First-principles data

When CaIrMnSi2 in I-4m2 is calculated with DFT (PBEsol), the calculated electronic band gap is 0.00 eV. When Cd_i in orthorhombic ordered Mg0.5Cd0.5Te in Pmc2_1 is calculated with r²SCAN+rVV10 with HSE06 band edges (remark: further charges may be stable), the transition level ε(+/2+) measured from the VBM is 0.95 eV, the transition level ε(+/2+) measured down from the CBM is 1.46 eV, the transition level ε(0/+) measured from the VBM is 1.39 eV and the transition level ε(0/+) measured down from the CBM is 1.03 eV. When orthorhombic CaBa2Na3P2Sb in Amm2 is calculated with DFT (PBEsol) (remark: doubtful), the static k value is 24.7. We ran r2SCAN meta-GGA on tetragonal FeSr2O3S in P4/nmm and found that its μ_0M is 0.43 T and its spin polarization at the Fermi level is 53 %. When orthorhombic MoO3 is calculated with G0W0 with the Bethe-Salpeter equation (from r²SCAN), the lowest direct exciton energy (G0W0+BSE) is 3.65 eV and the binding energy of the lowest-lying singlet exciton with one-shot GW energies is 0.96 eV. When monoclinic Li5BrO6 in C2/m is calculated with r²SCAN + spin-orbit coupling, the r2SCAN band gap with spin-orbit coupling is 2.07 eV. We ran r2SCAN meta-GGA on hexagonal GaMo2TiC2 in P6_3/mmc and found that its bare conduction-electron plasma energy E_p is 3.36 eV, its minimum unscreened ħω_p over polarizations is 2.09 eV, its lowest plasmon excitation energy is 22.73 eV, its solar absorptance α_s (opaque) is 47 %, its daylight transmittance of a 10 nm film is 24 % and its hyperbolic bandwidth is 0.00 eV. We ran r²SCAN+rVV10 on orthorhombic CuDy2RbSe4 in Cmcm (temp. 300 K) and found that its lattice thermal conductivity along the a axis is 3.2 W/m-K, its b-axis lattice thermal conductivity is 1.7 W/m-K and its lattice thermal conductivity κ_l in the c direction is 1.7 W/m-K. When CoGeTe in Pbca is calculated with r2SCAN meta-GGA, the electron effective mass m_n* (density of states) is 0.98 m_0, the N_c at 300 K is 2.4e+19 cm⁻³, the gap to the next-higher conduction band is 0.02 eV, the effective mass of a hole (m*_h) is 0.69 m_0, the hole DOS effective mass is 1.5 m_0 and the effective DOS N_v (T = 300 K) is 4.4e+19 cm⁻³. We ran r2SCAN meta-GGA on tetragonal Os2GdSi2 in I4/mmm and found that its reflectance (λ = 450 nm) is 39 %, its reflectance (λ = 550 nm) is 38 %, its reflectance (λ = 633 nm) is 38 % and its reflectance (λ = 650 nm) is 39 %. We ran r2SCAN meta-GGA on the (010) face of monoclinic Sc6Se2S in P2_1/c (top layer Sc, then Sc and Se) and found that its mean in-plane tensile surface stress is 1.0 N/m. When orthorhombic ZnIr6Zr5 in Immm is calculated with r2SCAN meta-GGA, the average volume of zirconium atoms by Bader partitioning is 12.3 Å^3, the average volume of iridium atoms by Bader partitioning is 21.9 Å^3 and the average volume of zinc atoms by Bader partitioning is 11.8 Å^3. When Sc3PtN in Pnma is calculated with r2SCAN meta-GGA, the volume per atom is 16.4 A^3/atom. We ran r2SCAN meta-GGA on orthorhombic PtTbGe in Pnma and found that its bare conduction-electron plasma energy E_p is 4.06 eV, its minimum unscreened ħω_p over polarizations is 3.60 eV, its lowest plasmon excitation energy is 15.71 eV, its solar absorptance α_s (opaque) is 50 %, its daylight transmittance of a 10 nm film is 34 % and its hyperbolic bandwidth is 0.00 eV. When a MoSe2(0001)/CdZnTe2(100) [zincblende (110)] heterostructure is calculated with r²SCAN+rVV10 with HSE06 band edges, the valence-band edge of MoSe2 above that of CdZnTe2 is -0.03 eV and the conduction-band edge of MoSe2 above that of CdZnTe2 is -0.16 eV. We ran HSE06 + spin-orbit coupling on electrons in cubic CsPbCl3 in Pm-3m and found that its thermopower at 300 K for a doping level of 1e+18 cm⁻³ is -284 uV/K, its thermopower at 300 K for a doping level of 1e+19 cm⁻³ is -116 uV/K and its thermopower at 300 K for a doping level of 1e+20 cm⁻³ is -35 uV/K. When La6BiSbS6 in Cm is calculated with DFT (PBEsol), the m_h* (harmonic average over directions) is 0.397 m_0. We ran DFT (PBEsol) on monoclinic Mo5Sc in C2/m (-1.5% (001) biaxial strain) and found that its min. optical phonon freq. at Γ (imag. as negative) is 150.8 cm⁻¹. We ran HSE06 hybrid DFT on rhombohedral WY6O12 in R-3 and found that its calculated smallest direct band-gap energy E_g,dir is 4.63 eV. We ran r²SCAN+D3(BJ) on monoclinic ordered AlCl0.5Br2.5 in Pm and found that its enthalpy of formation is -1.37 eV per atom. We ran HSEsol on cubic InCo7 in Fm-3m and found that its min. optical phonon freq. at Γ (imag. as negative) is 109.5 cm⁻¹. We ran r²SCAN+rVV10 on NiAl(110) in contact with Sc-terminated ScB2(0001) (aluminium diboride type) and found that its W_sep is 3.31 J m-2, its work of adhesion (capped at twice the metal surface energy) is 3.31 J m-2, its contact angle θ is 49 ° and its equilibrium interfacial distance d_0 is 2.43 Å. When orthorhombic Pt3Fe13 in Amm2 is calculated with r²SCAN+DMFT at 600 K with a fixed double counting, the minimum of the magnetic-ion character at the VBM and at the CBM (DMFT, 0 if gapless or if the gap is set by a wide band) is 0.00 % and the site-averaged persistent magnetic moment μ_Fe in DMFT is 2.12 μ_B. When v_Sn in chalcopyrite SnZnN2 is calculated with r²SCAN with HSE06 band edges (remark: further charges may be stable), the unpaired-electron count n_unp at a net charge of +2 is 0.00 and the unpaired-electron count n_unp at a net charge of +1 is 1.